Calculated properties

crystal; space group; method; remark; result
monoclinic C8H8Cl2N2; P2_1/c; r2SCAN+rVV10; -; "formation energy relative to the convex hull 248 meV atom⁻¹; cohesive energy per atom 4.80 eV atom⁻¹; ρ_calc 1.54 g/cm³"
tetragonal Ti2NiRuSb2; I-42d; DFT-r2SCAN; -; "formation energy relative to the convex hull 0.0 meV atom⁻¹; cohesive energy per atom 4.93 eV atom⁻¹; ρ_calc 7.62 g/cm³; formation energy per atom including spin-orbit coupling -0.695 eV atom⁻¹"
triclinic Ag3CuF6; P-1; r2SCAN+U; -; "formation energy relative to the convex hull 23 meV atom⁻¹; ρ_calc 6.26 g/cm³"
monoclinic HoHP4O12; P2_1/c; DFT-r2SCAN; 4f levels left out; "formation energy relative to the convex hull 0.0 meV atom⁻¹; ρ_calc 3.50 g/cm³"
orthorhombic Mg2MnGaN4; Pmn2_1; DFT-r2SCAN; -; "formation energy relative to the convex hull 135 meV atom⁻¹; cohesive energy per atom 4.23 eV atom⁻¹; ρ_calc 4.08 g/cm³"
orthorhombic Rb2VO3; Cmcm; r2SCAN+U; -; "formation energy relative to the convex hull 20 meV atom⁻¹; ρ_calc 4.39 g/cm³"
trigonal NpCm2O6; P-3m1; r2SCAN+U; One compound that might be among its lowest competing phases, Np4Cm6O19 (structure by analogy, space group Cm, with 29 atoms in its primitive cell), went uncalculated, so the energy above the hull may be too low; formation energy relative to the convex hull 0.0 meV atom⁻¹
KAgHoCl5; C2/c; r2SCAN+rVV10; 4f levels left out; "formation energy relative to the convex hull 56 meV atom⁻¹; ρ_calc 3.60 g/cm³"
rhombohedral RbRuCl6; R-3m; r2SCAN+rVV10; -; "formation energy relative to the convex hull 25 meV atom⁻¹; cohesive energy per atom 3.08 eV atom⁻¹; ρ_calc 3.14 g/cm³"
monoclinic Rb2AlNp3O12; C2/m; r2SCAN+U; -; "formation energy relative to the convex hull 58 meV atom⁻¹; ρ_calc 6.12 g/cm³"
trigonal TlAgReCl6; P-31c; r2SCAN+rVV10; -; "formation energy relative to the convex hull 65 meV atom⁻¹; cohesive energy per atom 3.30 eV atom⁻¹; ρ_calc 4.66 g/cm³; formation energy per atom including spin-orbit coupling -0.899 eV atom⁻¹"
C24H22CuN4O4; P-1; r2SCAN+rVV10; -; "formation energy relative to the convex hull 213 meV atom⁻¹; cohesive energy per atom 5.07 eV atom⁻¹; ρ_calc 1.63 g/cm³"
monoclinic copper oxyselenite (Cu2O(SeO3)); P2_1/c; DFT-r2SCAN; -; "formation energy relative to the convex hull 0.0 meV atom⁻¹; cohesive energy per atom 3.89 eV atom⁻¹; ρ_calc 5.08 g/cm³"
Ce2MgN2Se2; C2/m; DFT-r2SCAN; -; "formation energy relative to the convex hull 20 meV atom⁻¹; cohesive energy per atom 5.23 eV atom⁻¹; ρ_calc 6.14 g/cm³"
tetragonal Rb2PtH2; I4/mmm; r2SCAN+rVV10; -; "formation energy relative to the convex hull 10 meV atom⁻¹; cohesive energy per atom 2.84 eV atom⁻¹; ρ_calc 4.74 g/cm³; formation energy per atom including spin-orbit coupling -0.321 eV atom⁻¹"
Tl8S3I2; C2/m; r2SCAN+rVV10; -; "formation energy relative to the convex hull 73 meV atom⁻¹; cohesive energy per atom 2.83 eV atom⁻¹; ρ_calc 7.25 g/cm³; formation energy per atom including spin-orbit coupling -0.371 eV atom⁻¹"